Simulation summary

When F incorporated on the O sublattice in Tl2(IO3)3 in P-1, no. 2 (Wyckoff site 2i, x = 0.32, y = 0.84, z = 0.33) is calculated with r²SCAN with HSE06 band edges, the no. of unpaired e⁻ (charge +1) is 0.00, the no. of unpaired e⁻ (charge 0) is 1 and the no. of unpaired e⁻ (charge -1) is 0.00.